DFT results

crystal; space group; case; functional; remark; result
GaAl4PSb4; No. 160; +2% biaxial strain parallel to (0001); HSE; -; calculated electronic band gap 0.70 eV
hexagonal lithium phosphide; -; S substituting for P (SP); r²SCAN with HSE06 band edges; -; "(+/0) donor level above the valence band 1.27 eV; (+/0) donor level below the conduction band 0.04 eV"
MgCuAu3; No. 15; -; r²SCAN; -; "Mg-site Vzz -0.41 ×10²¹ V/m²; (Vxx − Vyy)/Vzz at the Mg site 0.99; Mg quadrupolar coupling constant CQ (absolute value) 1.97 MHz; Mg NQR frequency ν_NQR (highest line) 0.521 MHz; Cu-site Vzz -1.40 ×10²¹ V/m²; (Vxx − Vyy)/Vzz at the Cu site 0.50"
YSc3Al4Sn4; No. 8; -; r²SCAN; -; lowest Γ-point phonon frequency excluding acoustic modes (imaginary reported as negative) 73.32 cm^-1
Sc2CuAg; No. 123; -; r²SCAN; -; "wavelength of the dip in R(λ) 510 nm; R at the reflectance dip 29 %"
cinnabar-type mercuric selenide; No. 154; mobile holes (h⁺); r²SCAN with spin–orbit coupling; The undoped crystal's own electrons and holes change the coefficient by 10 μV/K or more up to 10¹⁸ per cm³ at 900 K, and the second set's often at heavier doping and lower temperature too. Those values hang on the gap, and on giving electrons and holes the same relaxation time. r2SCAN usually makes a gap too narrow. HSE06 gives these bands a gap of 1.40 eV; "Seebeck coefficient S at T = 600 K and doping concentration 1e+18 cm⁻³ 703 μV K⁻¹; Seebeck coefficient S at T = 600 K and doping concentration 1e+19 cm⁻³ 505 μV K⁻¹; Seebeck coefficient S at T = 600 K and doping concentration 1e+20 cm⁻³ 307 μV K⁻¹; Seebeck coefficient S at T = 600 K and doping concentration 1e+21 cm⁻³ 125 μV K⁻¹"
Ti3MoC4; R-3m; -; r²SCAN; -; atomic volume 10.2 Å3/atom
Na2Ni2USe4; No. 2; -; r²SCAN; -; "Na-site Vzz -0.31 ×10²¹ V/m²; (Vxx − Vyy)/Vzz at the Na site 0.97; Na quadrupolar coupling constant CQ (absolute value) 0.768 MHz; Na NQR frequency ν_NQR (highest line) 0.440 MHz; Ni-site Vzz -5.96 ×10²¹ V/m²; (Vxx − Vyy)/Vzz at the Ni site 0.69"